HgPd2F6 (R3) | HSE06 hybrid DFT | theoretical least direct gap: 3.17 eV | density: 6.08 g/cm³